First-principles data

At the MACE-MPA-0 (machine-learned potential) level, AuZn2Al6 (space group P-62m) (remark: without LO-TO splitting) shows a highest Γ-point phonon frequency of 268 cm-1.
At the PET-MAD-S 1.6 (machine-learned potential) level, RbTlPb2Cl6 (space group R3) (on the lattice of KTlPb2Cl6) (remark: without LO-TO splitting) shows a highest Γ-point phonon frequency of 253 cm-1.